DFT results

KBiCrCl6 (C2/c) / DFT-HSE06 / max abs(m) in Cr atomic spheres: 3.47 Bohr magnetons
CrNa6Cl8 (I4/mmm) / DFT-HSE06 / max abs(m) in Cr atomic spheres: 3.50 Bohr magnetons
Pd4Cu3LaO12 (Im-3) / DFT-HSE06 / max abs(m) in Cu atomic spheres: 0.71 Bohr magnetons / max abs(m) in Pd atomic spheres: 0.12 Bohr magnetons
MnCo3Li3O8 (C2/m) / DFT-HSE06 / max abs(m) in Mn atomic spheres: 2.66 Bohr magnetons
NiBiPoO6 (P-31c) / DFT-HSE06 / max abs(m) in Ni atomic spheres: 1.67 Bohr magnetons
MnKFrCl4 (P2_1/m) / DFT-HSE06 / max abs(m) in Mn atomic spheres: 4.28 Bohr magnetons
Sr2Ni(PO4)2 (P21/c) / DFT-HSE06 / max abs(m) in Ni atomic spheres: 1.74 Bohr magnetons
NiCaP2O7 (P2_1/c) / DFT-HSE06 / max abs(m) in Ni atomic spheres: 1.75 Bohr magnetons
Ni2UO10P2 (C2/m) / DFT-HSE06 / max abs(m) in Ni atomic spheres: 1.74 Bohr magnetons
ZnMn2P2O8 (C2/c) / DFT-HSE06 / max abs(m) in Mn atomic spheres: 4.22 Bohr magnetons
CoCu3O6 (Cmmm) / DFT-HSE06 / max abs(m) in Co atomic spheres: 1.92 Bohr magnetons / max abs(m) in Cu atomic spheres: 1.09 Bohr magnetons / max abs(m) in O atomic spheres: 0.40 Bohr magnetons
C3H7MnNO7 (P212121) / DFT-HSE06 / max abs(m) in Mn atomic spheres: 4.25 Bohr magnetons
VZrO4 (P2_1/c) / DFT-HSE06 / max abs(m) in V atomic spheres: 0.82 Bohr magnetons
PaMo2O8 (Cm) / DFT-HSE06 / max abs(m) in Mo atomic spheres: 0.38 Bohr magnetons
K2NiO2 (I4/mmm) / DFT-HSE06 / max abs(m) in Ni atomic spheres: 1.43 Bohr magnetons / max abs(m) in O atomic spheres: 0.26 Bohr magnetons
Pt2CaBa3O9 (C2/c) / DFT-HSE06 / max abs(m) in Pt atomic spheres: 0.35 Bohr magnetons / max abs(m) in O atomic spheres: 0.18 Bohr magnetons
Zn2(O2)(SeO4)2 (P21/c) / DFT-HSE06 / max abs(m) in O atomic spheres: 0.56 Bohr magnetons
Bi2VO5 (Ama2) / DFT-HSE06 / max abs(m) in V atomic spheres: 0.73 Bohr magnetons
Sr2CoZrO6 (Fm-3m) / DFT-HSE06 / max abs(m) in Co atomic spheres: 0.98 Bohr magnetons
Fe7Mg2O12 (C2/c) / DFT-HSE06 / max abs(m) in Fe atomic spheres: 4.01 Bohr magnetons
VTiSc2O6 (R3) / DFT-HSE06 / max abs(m) in V atomic spheres: 2.11 Bohr magnetons
CuZrF6 (C2/m) / DFT-HSE06 / max abs(m) in Cu atomic spheres: 0.85 Bohr magnetons
Sr2GaTiO6 (Fm-3m) / DFT-HSE06 / max abs(m) in O atomic spheres: 0.18 Bohr magnetons
Ag2AlF6 (P21/c) / DFT-HSE06 / max abs(m) in Ag atomic spheres: 0.34 Bohr magnetons
Ni2FeTi3P6O24 (R3) / DFT-HSE06 / max abs(m) in Fe atomic spheres: 3.45 Bohr magnetons / max abs(m) in Ni atomic spheres: 1.77 Bohr magnetons
Sr3Fe2VO9 (P-3m1) / DFT-HSE06 / max abs(m) in Fe atomic spheres: 3.74 Bohr magnetons
Sr2TaMoO6 (Fm-3m) / DFT-HSE06 / max abs(m) in Mo atomic spheres: 1.55 Bohr magnetons
Cs5IrO6 (C2/m) / DFT-HSE06 / max abs(m) in Ir atomic spheres: 0.79 Bohr magnetons / max abs(m) in O atomic spheres: 0.23 Bohr magnetons
LiMn2(P2O7)2 (P1) / DFT-HSE06 / max abs(m) in Mn atomic spheres: 3.23 Bohr magnetons
VSbF5 (C2/c) / DFT-HSE06 / max abs(m) in V atomic spheres: 2.25 Bohr magnetons
PuURa2O6 (Fm-3m) / DFT-HSE06 / max abs(m) in Pu atomic spheres: 4.32 Bohr magnetons / max abs(m) in U atomic spheres: 0.92 Bohr magnetons
Ag2VF6 (P21/c) / DFT-HSE06 / max abs(m) in V atomic spheres: 0.77 Bohr magnetons